Computed values

## CaCoRuP2 (calcium cobalt ruthenium phosphide) (I-4m2, No. 119)
r2SCAN meta-GGA results
ρλ product along the least favorable axis: 16.0 ×10⁻¹⁶ Ω m²

## Ti8C5 (R-3m)
r2SCAN meta-GGA results
ρλ product along the least favorable axis: 36.6 ×10⁻¹⁶ Ω m²

## Sc-Pd-Cu compound ScPdCu (I4mm, No. 107)
r2SCAN meta-GGA results
ρλ product along the least favorable axis: 11.9 ×10⁻¹⁶ Ω m²

## SrLaAu2Ge2 (strontium lanthanum gold germanide) (Imm2, No. 44)
r2SCAN meta-GGA results
ρλ product along the least favorable axis: 24.4 ×10⁻¹⁶ Ω m²